We ran r2SCAN+U on SrV₂O₅ (strontium vanadium oxide) (Pmmn, No. 59) and found that its net magnetic moment is 0.00 μB per formula unit.
When Ta₄VFe intermetallic (C2/m, No. 12) is calculated with r2SCAN (remark: doubtful), the net magnetic moment is 0.28 μB per formula unit.
When perovskite ThTaN₃ is calculated with PBE, the net magnetic moment is 0.00 μB per formula unit.
When Ir₃Si₂ (iridium silicide) (P6̄m2, No. 187) is calculated with r2SCAN, the net magnetic moment is 0.00 μB per formula unit.
We ran r2SCAN on Sr₄NiPd₃B₄N₄ (Pccm, No. 49) and found that its net magnetic moment is 0.00 μB per formula unit.
We ran PBE+rVV10L on TaMoIn6 (P4/mmm) (remark: another spin order may be lower) and found that its net magnetic moment is 0.98 μB per formula unit.
When Rb₂VI₆O₁₈ (P1̄, No. 2) is calculated with r2SCAN (remark: another spin order may be lower), the net magnetic moment is 1.00 μB per formula unit.
We ran r2SCAN+rVV10 on Pb10Hf3Sn7O30 (R3) and found that its net magnetic moment is 0.00 μB per formula unit.
We ran r2SCAN on TmNi2Si2 (I4/mmm) (remark: 4f moments left out) and found that its net magnetic moment is 0.00 μB per formula unit.
We ran r2SCAN on CuSeO₄ (P2₁/m, No. 11) and found that its net magnetic moment is 0.00 μB per formula unit.
We ran r2SCAN on LiYH2O (P4/mbm) and found that its net magnetic moment is 0.00 μB per formula unit.
When LiZn₂GaSe₄ (lithium zinc gallium selenide) (I4̄2m, No. 121) is calculated with r2SCAN, the net magnetic moment is 0.00 μB per formula unit.
We ran r2SCAN on BaMgRhIn₂ intermetallic (P4/mmm, No. 123) and found that its net magnetic moment is 0.71 μB per formula unit.
We ran r2SCAN+rVV10 on Na₄HgTe₂ (sodium mercury telluride) (P4/mmm, No. 123) and found that its net magnetic moment is 0.00 μB per formula unit.
When Ag₂HgBr₄ (silver mercury bromide) (P4̄2m, No. 111) is calculated with r2SCAN, the net magnetic moment is 0.00 μB per formula unit.
When Cs2AuMnBr6 (I4/mmm) is calculated with r2SCAN, the net magnetic moment is 4.0 μB per formula unit.